At the r²SCAN level, parascandolaite (potassium magnesium trifluoride) shows a volume of the unit cell of 63.10 Å³, a number of atoms in the cell of 5 and a volume per atom of 12.62 Å³.
At the HSE06 level, InSiGe₂C₃N (space group Pm) shows a volume of the unit cell of 97.58 Å³, a number of atoms in the cell of 8 and a volume per atom of 12.20 Å³.
According to SevenNet-0 (machine-learned potential), ZrV (space group Pm3̄m) has a volume of the unit cell (Z = 1) of 36.61 Å³.
At the r²SCAN level, TlTaF₆ (space group R3̄m) shows a volume of the unit cell (hexagonal axes, Z = 3) of 406.3 Å³.
According to r²SCAN, Li₃Pa₂TiSe₆ (space group C2/m) has a volume of the unit cell of 533.5 Å³, a number of formula units Z of 2 and a volume per atom of 22.23 Å³.
According to HSE06+D3, HfAu (space group P4/nmm) has a volume of the unit cell of 74.12 Å³, a number of atoms in the cell of 4 and a volume per atom of 18.53 Å³.
At the r2SCAN+D4 level, AlS (aluminum monosulfide) (space group R3m) shows a volume of the unit cell (hexagonal axes, Z = 6) of 262.8 Å³.
According to MACE-MPA-0+D3(BJ) (machine-learned potential), Cs₂NpBr₆ (space group Fm3̄m) has a volume of the unit cell of 1366 Å³ and a number of atoms in the cell of 36.
At the r2SCAN+rVV10 level, VMo₂PtTe₈ (space group P2/m) shows a volume of the unit cell of 319.1 Å³ and a number of atoms in the cell of 12.
According to PET-OMat-S (machine-learned potential), NbBGe₂ (space group R3m) has a volume of the unit cell (hexagonal axes, 12 atoms) of 186.9 Å³.
At the PET-OMAD-S (machine-learned potential) level, Ag₂Au₆Sn (space group Immm) shows a volume of the unit cell (Z = 2) of 315.1 Å³ and a volume per atom of 17.51 Å³.
At the HSE06 level, CaZn₂O₃ (space group Immm) shows a volume of the unit cell of 138.9 Å³ and a number of formula units Z of 2.
At the r²SCAN level, NiAuTe₄ (space group P2/m) shows a volume of the unit cell of 157.9 Å³ and a number of formula units Z of 1.
At the PBEsol level, La2GaAlO6 (space group R-3) shows a volume of the unit cell (hexagonal axes) of 337.1 Å³, a number of formula units Z of 3 and a volume per atom of 11.24 Å³.
According to PBE, PtNi₂CoAl₂ (space group P4mm) has a volume of the unit cell of 74.60 Å³ and a number of atoms in the cell of 6.
According to r2SCAN+rVV10, PtCuNi₂ (space group P4/mmm) has a volume of the unit cell of 47.73 Å³ and a number of formula units Z of 1.